Calculated properties

We ran r2SCAN+rVV10 on Bi2O3F [Amm2] and found that its total spin moment is 0.00 μB per formula unit. We ran r²SCAN on RbCoUN3 [P21/m] and found that its total spin moment is 0.00 μB/formula unit. When triclinic C10H24Cu2N4O8 [P-1] is calculated with r2SCAN+D4 (remark: not the ground state), the net moment per formula unit is 2.00 μB. We ran WC on tetragonal LaFe2Ga2 [I4/mmm] and found that its net magnetic moment per f.u. is 3.53 Bohr magnetons. When monoclinic TiNbO4 [P2_1/c] is calculated with revTPSS (remark: other calculations of this phase find no net moment), the magnetic moment is 0.89 μB/formula unit. We ran PBEsol on hexagonal Pd2Pt3Ga [P6_3/mcm] and found that its magnetic moment is 0.00 μB per formula unit. We ran r2SCAN+U on SrZnCr(PO4)2 [P-1] and found that its magnetic moment per formula unit is 0.00 μB. We ran r2SCAN+rVV10 on monoclinic Li2VF6 [P2/m] (remark: the magnetic order is undecided) and found that its total spin moment is 1.00 μB per formula unit. When hexagonal MnPd3B2C2 [P-6m2] is calculated with PBEsol (remark: another spin order may be lower), the total spin moment is 1.72 μB per formula unit. When tetragonal Li9Fe10Se12S8 [I-4] is calculated with r2SCAN+rVV10 (remark: the magnetic order is undecided), the total magnetic moment is 0.10 μB per formula unit. We ran PBEsol on tetragonal Mn2ZnGa [I4/mmm] and found that its total spin moment is 0.00 μB/formula unit. We ran r²SCAN on CaScCF [P42/mmc] and found that its total spin moment is 0.00 μB per formula unit. We ran PBEsol on tetragonal Fe8Hg [I4/mmm] (remark: another spin order may be lower) and found that its magnetic moment is 19.38 μB/formula unit. When cubic EuZn3 [Fm-3m] is calculated with PBEsol (remark: another spin order may be lower), the net moment per formula unit is 6.77 μB. When hexagonal Rb6MnSe4 [P6_3mc] is calculated with r2SCAN+rVV10, the total magnetic moment is 0.00 μB/formula unit. When orthorhombic LiZnCl3 [Cmc2_1] is calculated with r2SCAN+rVV10, the total magnetic moment per formula unit is 0.00 μB.